Calculated properties

* As2Te3(001) deposited on Bi2Te3(0001): r2SCAN+rVV10 work of separation 0.29 J/m2, shortest nearest-neighbour distance across the interface 3.36 angstrom
* KAs(001) deposited on CuGaS2(110): r2SCAN+rVV10 work of separation 0.326 J/m2, shortest nearest-neighbour distance across the interface 3.03 angstrom, interfacial dipole -2.18 eV